Crystal  Space group  Case  Theory  Result
monoclinic NaNiSO₄F  C2/c  -  r2SCAN+U  formation enthalpy -1.9 eV atom⁻¹
orthorhombic RuNbO₄  Cmmm  1 + 1 superlattice  r2SCAN  mass per unit volume 6.375 g/cm3; average distance from each atom to its closest neighbor 2.000 Å; unit-cell edge length a 6.508 Å; b lattice parameter 6.606 Å; length of lattice vector c 3.126 Å; average distance from Ru to its 6 nearest neighbors 2.019 Å